{"compound": "tetragonal Rb2TaBr6", "space_group": "I4/mmm", "method": "a test of r²SCAN+rVV10's magnetic order (no splitting calculated)", "average altermagnetic spin splitting (HSE06) [eV]": 0.000}
{"compound": "NaBePdBr5", "space_group": "Pm", "method": "r²SCAN, of the electrons alone, at long wavelengths", "optical anisotropy Δn": 0.487, "real part of the refractive index": 1.983}
{"compound": "half-Heusler CoMnTe", "method": "GGA-PBE", "ρ [g/cm³]": 7.97, "formation energy ΔEcp relative to the most competing phases [meV per atom]": 57, "atomisation energy per atom [eV atom⁻¹]": 3.83, "DOS(EF) [per eV per atom]": 0.45}
{"compound": "cubic Hg2Ge", "space_group": "Fm-3m", "method": "GGA-PBEsol", "bulk modulus B0 [GPa]": 55}